r²SCAN+rVV10 gives hexagonal NbN(10-10) on a hexagonal AuSn(10-10) substrate a W_sep of 0.88 J m⁻², a minimum atom–atom distance between film and substrate of 2.22 Å and a V_CPD of 1.18 eV. r²SCAN gives monoclinic Mg4Pd4Si3 in C2/c, No. 15 a ρλ product along the least favorable axis of 34.6 ×10⁻¹⁶ Ω m². PBEsol gives cubic Ir7Pb in Fm-3m, No. 225 a lowest optical-branch frequency at the BZ center (negative for an imaginary mode) of 70.62 cm⁻¹. r²SCAN+rVV10 predicts that α-NaOH has an effective mass of electrons along the crystallographic c axis of 0.48 m_e, a conduction-band effective mass along a of 0.49 m_e and a me* along b of 0.57 m_e. r²SCAN+rVV10 with HSE06 band edges gives Fm-3m LiBr(110) on I4mm BaSrTi2O6(100) [perovskite (110)], fit 3 a VBM of LiBr relative to BaSrTi2O6 of -0.583 eV and a CBM of LiBr relative to BaSrTi2O6 of 2.25 eV. r²SCAN+D3(BJ) predicts that monoclinic S in P21/c, No. 14 has a theoretical Eg^dir of 2.607 eV. r²SCAN predicts that rhombohedral ScAl4N5 in R3m, No. 160 (temperature: 300, grain: 20) has a κL along the highest-κ direction at 300 K (r2SCAN, BTE) of 130.07 W m-1 K-1, a r2SCAN-BTE orientationally averaged lattice thermal conductivity at 300 K in the isotopically pure limit of 99.46 W m-1 K-1, a 4-phonon to total scattering rate ratio for heat-carrying modes (phonon BTE, r2SCAN, 300 K) of 3.0 %, a κ-weighted median phonon MFP (r2SCAN, BTE, 300 K) of 79.4 nm, a κL along a at 300 K (BTE, r2SCAN) of 130.07 W m-1 K-1 and a lattice contribution to the thermal conductivity along b at 300 K (Boltzmann transport, r2SCAN meta-GGA) of 130.07 W m-1 K-1. DSH gives monoclinic C7H6As2 in P21, No. 4 (in the C7H6P2 lattice) a theoretical band gap of 3.49 eV. HSE06 predicts that the S 2p3/2 level in monoclinic SiS2 in P21/c, No. 14 has an EB referred to the valence-band maximum (VBM) of 160.36 eV. Boltzmann equation in r²SCAN predicts that orthorhombic AlSbO4 in Cmmm, No. 65 (temperature: 300) has an isotropic average of the lattice thermal conductivity at 300 K at the r2SCAN level of 43.9 W m-1 K-1, a lattice thermal conductivity along the least conductive direction at 300 K (BTE, r2SCAN) of 27.71 W m-1 K-1, a ratio of largest to smallest principal lattice thermal conductivity at 300 K from the phonon Boltzmann equation at the r²SCAN level of 2.11, a mean relative phonon linewidth at 300 K (BTE, r2SCAN) of 0.76 % and a r2SCAN BTE coherent share of κ_lat at 300 K of 0.62 %. r²SCAN gives tetragonal Ru2NbIn in P4/mmm, No. 123 a plasma energy of 2.16 eV, a square root of the mean-square Fermi velocity of 2.78 ×10⁵ m/s, a ρ0λ product of 36.4 ×10⁻¹⁶ Ω m², a lowest free-carrier plasma energy of 1.32 eV, a maximum plasma frequency of 2.48 eV and a product of resistivity and electron mean free path along the most favourable axis of 28.5 ×10⁻¹⁶ Ω m². PBEsol predicts that monoclinic Ag2Al2SO3 in Pc, No. 7 has a directionally averaged hole effective mass (harmonic mean) of 2.301 m_e, a shear modulus (VRH average) of 22.22 GPa, a polycrystalline Young's modulus (Hill) of 61.44 GPa, a maximum zone-centre phonon frequency ω_max of the modelled cell of 874.6 cm⁻¹, a ΔH_mix relative to AgAlO2 (Pna21) and AgAlS2 (Pna21) of -5.922 meV/atom and a polycrystalline Poisson's ratio ν (Hill average) of 0.383. r²SCAN gives CoCuAl in I4mm (-1.2% uniaxial strain along [110]) a cell volume per atom of 11.5 Å³ per atom. r²SCAN predicts that Cu2AuAsS4 in I-42m has an imaginary part of the interband dielectric function at 3 eV of 9.4 and an imaginary part of the interband dielectric function at 5 eV of 4.8. r²SCAN+U+rVV10 and HSE06 predicts that CdCl2-type CoCl2 in R-3m, No. 166 has a centre of the most intense infrared absorption band of 220 cm⁻¹, an infrared intensity IIR of the strongest IR-active phonon of 325 km/mol, a sum of IR intensities of 379 km/mol and a maximum polar-mode LO frequency ωLO of 290 cm⁻¹. r²SCAN gives tetragonal Y2Zn2Sn in P4/mbm, No. 127 a ρλ product along the least favorable axis of 34.6 ×10⁻¹⁶ Ω m². r²SCAN predicts that monoclinic Ti2Se3 in P21/m, No. 11 has an average Bader volume of Ti of 10.3 Å3 and an average Bader volume of Se of 27.8 Å3. r²SCAN predicts that tetragonal CuInSiS4 in I-4, No. 82 (under biaxial strain of -0.5% in the (001) plane) has a strain component in the direction normal to (001) of 0.600 %. r²SCAN predicts that CaZrS3 in Pnma has an effective mass of electrons along the crystallographic c axis of 1.4 m_e, a conduction-band effective mass along a of 1.6 m_e and a me* along b of 1.9 m_e. DD-PBE0 predicts that W substituting for Sc in 2H-ScCuO2 in P63/mmc (12.5% W) has a theoretical widest band gap in the vicinity of the Fermi level of 1.922 eV, a theoretical HOMO-LUMO energy gap ΔEHL of 1.922 eV, a net spin magnetic moment per cell of 3 Bohr magnetons and a highest spin moment of any atom of 2.200 Bohr magnetons. In the lab, undoped ScCuO2 (phase not stated) shows an optical gap of 3.3 eV. r²SCAN+rVV10 with HSE06 band edges predicts that orthorhombic CsTbZnSe3 in Cmcm, No. 63 has a p-type Fermi-level pinning energy relative to the valence band maximum of -0.31 eV and an EC − EF at the n-type dopability limit of 0.58 eV. r²SCAN gives Mg2Pd3Au2 in C2/m a ρλ product along the least favorable axis of 13.6 ×10⁻¹⁶ Ω m². r²SCAN predicts that trigonal BiCuTe2 in P3m1, No. 156 has a net magnetization of 0.00 Bohr magnetons per atom. r²SCAN gives CsN3S2O4 in P21/c a Cs 5p PDOS per atom integrated over occupied states of 6.0, an occupied Cs 5p band centre relative to the VBM of -6.18 eV, a N 2p PDOS per atom integrated over occupied states of 3.1, an occupied N 2p band centre relative to the VBM of -4.31 eV, a S 3p PDOS per atom integrated over occupied states of 2.3 and an occupied S 3p band centre relative to the VBM of -5.42 eV.